Compound  Symmetry  Functional  Result
AgRu2Al3In  Amm2  r²SCAN  unit cell volume (Z = 4) 433.0 Å³
Al2RuTiW  I4mm, #107  r²SCAN  unit cell volume (Z = 2) 147.6 Å³
GeO6SrW  P312, #149  r²SCAN  volume of the conventional unit cell (Z = 1) 120.7 Å³; volume per atom 13.41 Å³
Ba3GeSe4  P4/mmm, #123  PET-OMAD-S (machine-learned potential)  volume of the conventional unit cell (Z = 1) 259.5 Å³
NaMg2AlSe4  I-42m  r²SCAN  unit cell volume (16 atoms) 420.2 Å³
GePtO4  I41md  MS-B86bl  unit cell volume (24 atoms) 247.6 Å³
Heusler GeMnRh2  -  r²SCAN  cell volume V 220.0 Å³; number of formula units Z 4
MgNi4In  F-43m  r²SCAN  volume of the unit cell (24 atoms) 314.9 Å³; volume per atom 13.12 Å³
PbThTe3  Pnma  r2SCAN+rVV10  conventional cell volume (20 atoms) 671.8 Å³
BaSr3Te4  P4/mmm, #123  r²SCAN  unit cell volume 315.2 Å³; number of atoms in the cell 8
SiSn7  I-42m, #121  LDA  unit cell volume 405.8 Å³; number of formula units Z 2
wurtzite cadmium monoxide  -  PBEsol  unit cell volume (Z = 2) 65.17 Å³
Ba2Cl2FH  P-4m2, #115  optB88-vdW  volume of the unit cell (Z = 1) 139.8 Å³
Ni3O6Sn  R3, #146  PBE+U  unit-cell volume (hexagonal axes, Z = 3) 315.9 Å³
Au3Cu  I4/mmm, #139  EAM (force field)  unit cell volume (8 atoms) 125.8 Å³
CuPPtTe2  Cmc2_1, #36  r²SCAN  conventional cell volume 432.5 Å³; number of atoms in the cell 20
Rb2MnSnS4  I-42m  r²SCAN  cell volume 432.3 Å³; number of atoms in the cell 16; volume per atom 27.02 Å³
CHf2N4  P-3m1, #164  SevenNet-0 (machine-learned potential)  volume of the conventional unit cell 85.86 Å³; number of formula units Z 1; volume per atom 12.27 Å³
AlAsO4 (aluminum orthoarsenate)  I-4, #82  r²SCAN  unit-cell volume (12 atoms) 195.6 Å³
Fe3Al (triiron aluminide)  I4/mmm, #139  r²SCAN  cell volume V (8 atoms) 97.04 Å³; volume per atom 12.13 Å³
HfSSe  P3m1  LDA  volume of the unit cell (Z = 1) 65.85 Å³
Au4V  C2/m, #12  HSE06  unit cell volume (Z = 2) 172.2 Å³
CuLiPt3  P3m1, #156  r²SCAN  unit cell volume 70.10 Å³; number of formula units Z 1
AlCNa3Se  Ima2, #46  PBEsol  unit cell volume 478.7 Å³; number of formula units Z 4; volume per atom 19.95 Å³
YPd2  I4/mmm  r²SCAN  unit-cell volume 114.0 Å³; number of formula units Z 2
TaNbW8Mo2  P-1  BEEF-vdW  unit cell volume (12 atoms) 197.0 Å³
KCaBiI6  P312  MACE-MPA-0 (machine-learned potential)  unit-cell volume (9 atoms) 442.6 Å³
Ir3Te8  R-3, #148  r²SCAN  cell volume (hexagonal axes, 33 atoms) 823.4 Å³
Bi2SbTe3  P-3m1, #164  r2SCAN+D4  unit-cell volume (Z = 2) 414.1 Å³
Be2CaSb2  C2/m, #12  HSE06  unit-cell volume 439.4 Å³; number of atoms in the cell 20
Sr2CuO3 (distrontium copper trioxide)  Immm, #71  r²SCAN  unit cell volume (Z = 2) 173.6 Å³
Br2Cl4Cs2Te  I4/mmm, #139  PET-OMAD-S (machine-learned potential)  unit cell volume 594.7 Å³; number of formula units Z 2